Calculated properties

| formula | symmetry | theory | result |
|---|---|---|---|
| orthorhombic CO₂ | Pnma, No. 62 | PBEsol+D3(BJ) | unit cell volume (Z = 4) 170.8 Å³ |
| trigonal CdSr₆H₁₂Br₂ | P3̄, No. 147 | r2SCAN | unit cell volume (Z = 1) 332.0 Å³ |
| monoclinic C₃H₈NO₆PZn | P2₁/c, No. 14 | r²SCAN+rVV10 | unit cell volume (Z = 4) 710.4 Å³ |
| Ag2GaAlS4 | I-4 | HSEsol | unit cell volume (16 atoms) 333.1 Å³; volume per atom 20.82 Å³ |
| Ru2PdNi3GeSi2 | Amm2 | OFR2 | unit cell volume (Z = 2) 221.0 Å³ |
| CaScTe2 | P63/mmc | r²SCAN+rVV10 | unit cell volume 227.2 Å³; number of formula units Z 2 |
| tetragonal In₄Ni₂Y | I4/mmm, No. 139 | SevenNet-l3i5 (machine-learned potential) | unit cell volume (Z = 2) 279.4 Å³; volume per atom 19.96 Å³ |
| hexagonal Mg₃YP₃ | P6₃/mmc, No. 194 | r2SCAN | unit cell volume (14 atoms) 310.4 Å³; volume per atom 22.17 Å³ |
| TiNb2Mo3 | Amm2 | HSE12s | unit cell volume (12 atoms) 194.7 Å³; volume per atom 16.22 Å³ |
| hexagonal LaSeH | P6̄m2, No. 187 | HSE06 | unit cell volume 59.07 Å³; number of atoms in the cell 3 |
| triclinic YSr₂F₇ | P1, No. 1 | r2SCAN | unit cell volume (50 atoms) 700.5 Å³ |
| orthorhombic Ni₂ZnGeO₅ | Imma, No. 74 | r²SCAN+U | unit cell volume (144 atoms) 1440 Å³; volume per atom 10.00 Å³ |
| tetragonal Ga₂CuIr₂VTi₂ | P4̄m2, No. 115 | HSE06 | unit cell volume (Z = 1) 113.2 Å³ |
| LaLuIr4B4N2 | Cmmm | HSE06 | unit cell volume 295.7 Å³; number of formula units Z 2 |
| HgZnSe2 | I-42d | PBEsol | unit cell volume 406.9 Å³; number of formula units Z 4; volume per atom 25.43 Å³ |
| tetragonal Al₃AgP₂Se₂ | P4̄m2, No. 115 | r2SCAN | unit cell volume (Z = 1) 180.3 Å³ |